Simulation summary

crystal, symmetry, method, result
CsCl-type SrSe, Pm3̄m, PET-OMat-S+D3(BJ) (machine-learned potential), cell volume 53.54 Å³; number of formula units Z 1
Cr2TiO6, P42/mnm, r2SCAN meta-GGA, cell volume (Z = 2) 175.5 Å³; volume per atom 9.750 Å³
CsBa₂PBr₂, P6̄m2, LAK, cell volume 244.6 Å³; number of atoms in the cell 6
Sc₄GeSe₃, Pm3̄m, r2SCAN+rVV10, cell volume (8 atoms) 162.0 Å³